First-principles data

r2SCAN predicts that CSi₃ in No. 10 has a density of states N(E) averaged over approximately EF ± 0.2 eV of 0.171 states/eV per atom.